AlPtSr (space group P2_13, cubic)
functional: r²SCAN
mean Bader charge (Sr): 1.40 e
mean Bader charge (Pt): -2.91 e
mean Bader charge (Al): 1.51 e

ScHfZr2P4 (space group P2/m)
functional: r²SCAN
mean Bader charge (Sc): 1.65 e
mean Bader charge (Hf): 1.85 e
mean Bader charge (Zr): 1.76 e
mean Bader charge (P): -1.76 e